Computed values

At the HSE06 level, Li2PbO3 (lithium lead oxide) (C2/c) shows a total spin moment of 0.00 μB/formula unit.